Within r2SCAN-L, KNaLiVSe4 (I-4) is found to have a unit cell volume (Z = 2) of 432.6 Å³.
Au2Cs3Br (P4/mmm, #123) was studied in MS1, where its unit cell volume equals 253.7 Å³ and its number of formula units Z equals 1.